DFT results

Formula; Space group; Method; Result
TaPd5Al; P4/mmm; DFT-r2SCAN; resistivity times mean free path along worst axis 53.4 ×10⁻¹⁶ Ω m²
CdICl2; P-1; r2SCAN+rVV10 shifted to the HSE06 gap; "refractive index at 589 nm (at 25° from a) 1.79; refractive index at 589 nm (at 10° from c) 1.83; refractive index at 589 nm (at 22° from b) 2.43"
In2AlN3; Cmc2_1; an optimally tuned hybrid (PBE-based); "tuned share of exact exchange at short range 19.2 %; spread of the Wannier function that it's tuned on 1.97 Å²"
Ce3Tl; Pm-3m; DFT-r2SCAN; "unscreened plasma energy of free electrons 1.73 eV; lowest plasmon 10.20 eV; plasmonic quality −ε1/ε2 at 633 nm 0.31; sunlight absorbed by an opaque piece 37 %; daylight through a 10 nm film 22 %; mean interband ε2 from 800 to 2500 nm 53"
La2Ni2Sn; C2/c; DFT-r2SCAN; "mean Bader charge (La) 1.27 e; mean Bader charge (Ni) -0.81 e; mean Bader charge (Sn) -0.92 e"
CuMoTeO6; P-42_1m; r2SCAN with spin–orbit coupling; "orbital moments (spins along c, Cu) 0.100 μB; orbital moments (spins along a, Cu) 0.051 μB"
CaGe2O5(010)/K2Pt(111) heterointerface; -; r2SCAN+rVV10 with HSE06 band edges; "valence offset (film less substrate) -3.81 eV; conduction offset (film less substrate) -0.97 eV"
Ag2CdGeTe4; I-4; r2SCAN+rVV10; "energy above hull 6 meV/atom; cohesive energy 2.89 eV/atom; density 5.97 g/cm³; formation energy with spin-orbit coupling -0.166 eV/atom"